DFT results

Rb2NaRhI4Br2 in C2/m, external pressure of 1 GPa | HSE06 | calculated smallest direct gap: 2.317 eV
calcium nickel nitride in P42/mmc | r²SCAN+rVV10 | electronic density of states near the Fermi level (within about 0.2 eV): 0.444 states/eV per atom
BeSnAsP in I212121, electrons | r²SCAN with spin–orbit coupling (remark: The undoped crystal's own electrons and holes change the coefficient by 10 μV/K or more up to 10¹⁸ per cm³ at 900 K, and the second set's often at heavier doping and lower temperature too. Those values hang on the gap, and on giving electrons and holes the same relaxation time. r2SCAN usually makes a gap too narrow. HSE06 gives these bands a gap of 1.33 eV) | Seebeck coefficient α for a doping density of 1e+18/cm³ at 900 K: -589 μV/K | Seebeck coefficient α for a doping density of 1e+19/cm³ at 900 K: -430 μV/K | Seebeck coefficient α for a doping density of 1e+20/cm³ at 900 K: -246 μV/K | Seebeck coefficient α for a doping density of 1e+21/cm³ at 900 K: -126 μV/K
m-hafnium dioxide, Mg–Lu defect pair (Mg_{Hf}–Lu_{Hf}) | HSE06 (remark: the host may rearrange around Lu_Hf–Mg_Hf(+2); the host may rearrange around Mg_Hf(+2)) | E_bind for Fermi level at the host's own trapped hole's level (positive means attraction): 0.51 eV
Sr2GdSbO6 in P21/c | r2SCAN | Curie–Weiss temperature: -0.79 K
TlAuUS3 in Cmcm | r²SCAN+rVV10 | n(Tl 6s) per atom summed over filled states: 1.9 | VBM-referenced center of mass of the occupied Tl 6s partial DOS: -4.79 eV | n(Tl 6p) per atom summed over filled states: 1.0 | n(Au 5d) per atom summed over filled states: 9.5 | VBM-referenced center of mass of the occupied Au 5d partial DOS: -4.24 eV | n(U 6d) per atom summed over filled states: 2.3
UVSe3 in Pnma | r2SCAN | total magnetic moment per atom: 1.00 μ_B/atom
BaLaAgS3 in Pnma, at a temperature of 600 K | r²SCAN+rVV10 | ω at 50% κ_ph accumulation: 44 cm-1 | ω at 90% κ_ph accumulation: 117 cm-1
KSrHgSb in F-43m | PET-MAD-S 1.6 (machine-learned potential) | lowest zone-centre optic mode frequency (negative when imaginary): 45.45 cm-1
C10H9ClN4S in P-1 | r²SCAN+rVV10 | Pugh's ratio B/G: 2.81 | v_l: 3.29 km s⁻¹ | transverse elastic wave velocity v_t: 1.62 km s⁻¹ | average sound speed v_avg: 1.82 km s⁻¹ | Debye temperature θ_D: 244 K | theoretical minimum κ_L: 0.74 W m-1 K-1
C16H28N10NiO10 in P-1 | r²SCAN+rVV10 | n(Ni 3d) per atom summed over filled states: 8.2 | VBM-referenced center of mass of the occupied Ni 3d partial DOS: -1.09 eV | n(C 2p) per atom summed over filled states: 2.6 | VBM-referenced center of mass of the occupied C 2p partial DOS: -5.82 eV | n(O 2p) per atom summed over filled states: 4.9 | VBM-referenced center of mass of the occupied O 2p partial DOS: -4.31 eV
Li2AlCoO4 in P2/m | HSE06 | density: 4.288 g/cc | average distance from each atom to its closest neighbor: 1.945 Å | lattice parameter along the a axis: 4.824 Å | b-axis lattice constant: 2.794 Å | unit-cell parameter c: 4.972 Å | lattice parameter β (conventional cell): 108.9 degrees
NaZnSiO3(OH) in P212121 | r2SCAN | k²_max (thickness-shear mode): 1.0 % | thin-film piezo coefficient e31f (max.): 0.23 C/m² | maximum energy harvesting figure of merit: 0.8 GPa
Ba3ScAl2O8 in C2/m | r2SCAN | conduction-band density-of-states effective mass: 2.4 m_e | N_c at room temperature: 9.4e+19 cm⁻³ | energy separation to the next conduction band of the same spin: 4.20 eV | E_CBM(opposite spin) − E_CBM: 3.56 eV | hole effective mass: 2.7 m_e | valence band DOS mass: 5.3 m_e
Ta12WO33 in C2, conduction-band electrons | HSE06 with spin–orbit coupling | Seebeck coefficient α for a doping density of 1e+18/cm³ at room temperature: -472 μV/K | Seebeck coefficient α for a doping density of 1e+19/cm³ at room temperature: -278 μV/K | Seebeck coefficient α for a doping density of 1e+20/cm³ at room temperature: -108 μV/K | Seebeck coefficient α for a doping density of 1e+21/cm³ at room temperature: -20 μV/K
YMg5Au6 in P2/m | r2SCAN | ⟨q_Bader⟩(Y): 1.76 e | ⟨q_Bader⟩(Mg): 1.61 e | ⟨q_Bader⟩(Au): -1.63 e
SrS3O9 in P21 | r2SCAN | hole effective mass at 14 degrees from the direction perpendicular to the ab plane: 8.6 m_e | hole effective mass along the b axis: 13 m_e | hole effective mass at 14 degrees from the crystallographic a direction: 18 m_e
Na4CdU3N8 in R-3m, substitutional Eu impurity at the Na site (Eu_{Na}), Wyck. 3a, frac. coords. 0 0 0 | r²SCAN with HSE06 band edges (remark: further charges may be stable) | ZPL energy for electron capture by the +2 charge state: 1.30 eV | reorganization energy for electron capture by the q = +2 defect: 0.20 eV | peak emission energy E_em for electron capture at charge +2 (if radiative): 1.10 eV | full width at half maximum of the emission band at room temperature for electron capture at charge +2: 0.24 eV
GaAl4P5 in Imm2 | r²SCAN with spin–orbit coupling | S (undoped, 900 K): -262 μV/K
Ti2RuZn in P4/mmm | r2SCAN | mean atomic volume: 14.8 Å3/atom
Pb2CGe in R3m, +1.5% uniaxial strain along [0001] | r2SCAN | lattice parameter along the a axis: 4.076 Å | unit-cell parameter c: 21.16 Å | density: 8.162 g/cc | average distance from each atom to its closest neighbor: 2.433 Å | shortest center-to-vertex distance in the Ge coordination polyhedron: 2.672 Å | longest Ge bond length in the first coordination shell: 2.805 Å
Sc2NiAu in P4/mmm | r2SCAN | N(E_F): 0.68 per eV per atom
HfFe4Al8 in I4/mmm, (110) surface, ending in half a plane of Fe over 2 Al | r2SCAN | γ_surf: 2.11 J/m^2
Cu3ZnNi4O12 in Im-3 | r²SCAN+U | asymmetry parameter of the electric field gradient at Ni: 0.00 | abs(C_Q) for Ni: 6.65 MHz | highest nuclear quadrupole resonance frequency of nickel: 3.33 MHz | V_zz(O): -14.3 ×10²¹ V/m² | asymmetry parameter of the electric field gradient at O: 0.18 | abs(C_Q) for O: 8.86 MHz
Hf2WSe2Te4 in P3m1 | rVV10 (remark: without LO-TO splitting) | highest-frequency Γ mode without LO–TO splitting: 213 cm-1
FePt2 in C2/m | r2SCAN | size of the spin moment per iron atom with spin-orbit interaction included: 3.31 Bohr magnetons | net μ_spin (SOC): 3.87 μB per formula unit
Ba2Sc8Mg7Zr16C19 in R-3m | r2SCAN | total magnetic moment per atom: 0.00 μ_B/atom
SrIrGe3 in I4mm | r2SCAN | λ: 0.43 | Σλ_ν/λ for the three lowest phonon branches (ν = 1–3): 31 % | superconducting T_c: 0.40 K | anisotropic T_c: 0.42 K | T_c^McMillan: 0.46 K | superconducting transition temperature from the Allen–Dynes formula: 0.47 K
Ba6TeSe2S3 in C2/m | r²SCAN and r²SCAN+rVV10 | highest infrared-active longitudinal optical mode frequency: 235 cm-1
Au4AgSn in C2/m | r²SCAN+SOC (remark: doubtful: it includes the strain energy of another functional's geometry) | ΔE_f: -0.03 eV/atom
tetragonal BaNb4O6(001) on hexagonal WSe2(0001) | r²SCAN+rVV10 | minimum distance across the interface d_min: 2.86 Å | interfacial dipole shift: -0.93 eV
tetragonal V5Si3(101) on cubic K2Pt(111) | r²SCAN+rVV10 (remark: this method failed a lab check: work of separation) | work of separation: 2.00 J/m^2